monoclinic Ba4SiGe3 [Cm, monoclinic] | DFT (r2SCAN) | cell volume (16 atoms) 523.5 Å³ | volume per atom 32.72 Å³